DFT results

| Formula | Symmetry | Theory | Free-carrier plasma frequency [eV] | rms Fermi velocity ⟨v_F²⟩^(1/2) [×10⁵ m/s] | Bulk resistivity × electron mean free path [×10⁻¹⁶ Ω m²] | Minimum plasma frequency [eV] | Drude plasma energy (maximum over directions) [eV] | ρ0λ along the best axis [×10⁻¹⁶ Ω m²] |
|---|---|---|---|---|---|---|---|---|
| W3MnB4 | Pmm2 | r2SCAN | 4.86 | 5.54 | 12.4 | 4.28 | 5.63 | 8.72 |